Simulation summary

Calculations on Ca2PbTeO6 (space group R3) with DFT (r2SCAN) yield an energy separation between the two highest valence bands of 0.78 eV.